Computed values

Formula; Space group; Theory; Result
AuInGa₂; P4/mmm; DFT (r2SCAN); "conventional cell volume 78.76 Å³; number of formula units Z 1"
YPtSn; P6₃mc; r2SCAN+SOC; "conventional cell volume 132.8 Å³; number of atoms in the cell 6"